First-principles data

r²SCAN+rVV10 with HSE06 band edges predicts that Se vacancy in BiSiSe3 (space group R-3) (remark: further charges may be stable) has a (2+/+) thermodynamic transition level above the valence band edge of 0.08 eV, a (2+/+) thermodynamic transition level below the conduction band edge of 1.22 eV, a (+/0) thermodynamic transition level above the valence band edge of 0.08 eV, a (+/0) thermodynamic transition level below the conduction band edge of 1.22 eV, a (0/2−) thermodynamic transition level above the valence band edge of 0.76 eV and a (0/2−) thermodynamic transition level below the conduction band edge of 0.55 eV. DFT-HSE06 gives SrAlNbO₅ (strontium aluminum niobium oxide) (space group C2/c, no. 15) a calculated E_gap of 4.73 eV. DFT-r2SCAN gives MgAu2Ga3 (space group Immm) a closest Ga–Ga contact distance of 2.41 angstrom, a minimum Au–Ga interatomic distance of 2.53 angstrom and a minimum Mg–Au interatomic distance of 2.89 angstrom. r²SCAN+rVV10 shifted to the HSE06 gap gives C6H4N10S2Zn (space group C2/c) a calculated absorption edge offset above Eg of 0.22 eV, a direct absorption edge (α = 10 μm⁻¹) of 2.77 eV, a direct optical absorption coefficient α at λ = 589 nm of 0.00 per μm and an ideal solar cell efficiency η (thickness L = 0.5 μm, direct absorption) of 7.1 %. HSE06 + spin-orbit coupling gives conduction electrons in Na₂SrP₄O₁₂ (space group P4/nbm, no. 125) a Seebeck coefficient at 900 K and a carrier concentration of 1e+18 cm⁻³ of -550 μV K⁻¹, a Seebeck coefficient at 900 K and a carrier concentration of 1e+19 cm⁻³ of -353 μV K⁻¹ and a Seebeck coefficient at 900 K and a carrier concentration of 1e+20 cm⁻³ of -170 μV K⁻¹. DFT-r2SCAN predicts that Rb₂KIrO₆ (rubidium potassium iridium oxide) (space group Fm-3m, no. 225) has a hull distance of 72 meV atom⁻¹, a cohesive energy of 3.76 eV/atom, a density ρ of 4.79 g cm⁻³ and a formation energy with SOC of -1.110 eV/atom. DFT-HSE06 predicts that Ba2Cu2NiF12 (space group P-1) has a calculated E_gap of 1.44 eV. r²SCAN+rVV10 gives HfZr₃S₈ (hafnium zirconium sulfide) (space group R-3m, no. 166) (for T = 300 K) a 50% thermal conductivity accumulation frequency of 35 cm^-1 and a 90% thermal conductivity accumulation frequency of 128 cm^-1. DFT-HSE06 predicts that LiBa₄AuC₂O₁₀ (space group I-42m, no. 121) has a K0 of 70 GPa. DFT-PBEsol predicts that Gd4NiCr2TiO12 (space group P-1) has a volume per atom of 11.0 Å3/atom. DFT-PBEsol predicts that YScIn₆ intermetallic (space group P4/mmm, no. 123) has a density of states within about 0.2 eV of the Fermi energy of 0.452 states/eV per atom. DFT-HSE06 gives La₅O₂NS₄(001) (space group C2/m, no. 12) (terminated by half a layer of S, with LaS beneath, from the bulk band edges) a surface ionization energy of 5.59 eV. r²SCAN+rVV10 gives Cs₂TlBiBr₆ (cesium thallium bismuth bromide) (space group P2₁/c, no. 14) a hull distance of 18 meV atom⁻¹, a cohesive energy of 2.92 eV/atom, a density ρ of 4.84 g cm⁻³ and a formation energy with SOC of -1.329 eV/atom. DFT-r2SCAN gives CaY₅Se₆ (calcium yttrium selenide) (space group C2/m, no. 12) a luminous transmittance T_lum for a 10 nm thin film of 83 %, a spectral width of the indefinite-permittivity range of 0.00 eV and a mean interband ε″ (800–2500 nm) of 9.4. DFT-r2SCAN gives CaScNi₂P₂ (calcium scandium nickel phosphide) (space group P-3m1, no. 164) a G of 58.8 GPa, a Young modulus of 151 GPa, a Poisson's ratio ν of 0.28, a density ρ of 4.52 g cm⁻³, a modulus of hydrostatic compression of 110 GPa and an elastic anisotropy index Aᵁ of 0.29. r²SCAN+rVV10 predicts that NaGa₃Te₅ (sodium gallium telluride) (space group R32, no. 155) has a DOS effective mass md* of the conduction band of 3.0 mₑ, a Nc at 300 K of 1.3e+20 cm⁻³, an energy separation to the next conduction band of 0.01 eV, a hole effective mass of 1.3 mₑ, a m*_DOS,h of 2.2 mₑ and an effective valence band density of states (300 K) of 8e+19 cm⁻³. r²SCAN+rVV10 gives CdZnTeSe (space group I2₁2₁2₁, no. 24) a vibrational free energy F_vib at T = 50 K of 22 meV atom⁻¹, a vibrational free energy F_vib at T = 100 K of 15 meV atom⁻¹, a vibrational free energy F_vib at T = 200 K of -12 meV atom⁻¹, a vibrational free energy F_vib at T = 298 K of -50 meV atom⁻¹, a vibrational free energy F_vib at T = 600 K of -211 meV atom⁻¹ and a vibrational free energy F_vib at T = 1000 K of -484 meV atom⁻¹. DFT-HSE06 gives Ho on Pb's site in pre-perovskite PbTiO3 (remark: further charges may be stable; 4f levels left out) a (+/0) thermodynamic transition level above the valence band edge of 3.40 eV and a (+/0) thermodynamic transition level below the conduction band edge of 0.11 eV. DFT-r2SCAN predicts that Nb₂Ni₂Ir intermetallic (space group P4/mbm, no. 127) has a Nb 4d electron count per atom (filled states) of 4.3, an EF-referenced center of mass of the occupied Nb 4d partial DOS of -3.14 eV, a Ni 3d electron count per atom (filled states) of 8.7, an EF-referenced center of mass of the occupied Ni 3d partial DOS of -2.87 eV, an Ir 5d electron count per atom (filled states) of 7.9 and an EF-referenced center of mass of the occupied Ir 5d partial DOS of -3.30 eV. DFT-r2SCAN predicts that Ba2Pt5Ag5 (space group Pmmm) has a real part of the dielectric function at 633 nm of 0.81 and an ε″(633 nm) of 23. DFT-r2SCAN predicts that Ti₂GaSi (titanium gallium silicide) (space group Amm2, no. 38) has a real part of the dielectric function at 633 nm of 2.8 and an ε″(633 nm) of 21. DFT-r2SCAN gives Mg₉In₂Ga intermetallic (space group P4/mmm, no. 123) an unscreened intraband plasma energy of 7.52 eV, a lowest of the three principal unscreened plasma energies of 7.43 eV, a lowest-energy plasmon of 11.65 eV, a −Re(ε)/Im(ε) at a wavelength of 633 nm of 1.7, a solar absorptance of an opaque sample of 17 % and a luminous transmittance T_lum for a 10 nm thin film of 19 %. DFT-r2SCAN gives Bi₂RuO₆ (bismuth ruthenium oxide) (space group P4₂/mnm, no. 136) a magnitude of the Ru quadrupole coupling constant of 25.5 MHz and a frequency of the uppermost Ru NQR line of 7.29 MHz. DFT-r2SCAN gives Hf₂N₂S (space group P-3m1, no. 164) a K0 of 178 GPa.